{"formula": "Nd3FeO6", "sg": "Cmc21", "xc": "r²SCAN+U", "remark": "4f moments left out", "total spin moment [μB/formula unit]": 5.0}
{"formula": "Pd2SeS2Cl", "sg": "C2/m", "xc": "r²SCAN+rVV10", "net moment per formula unit [μB]": 0.00}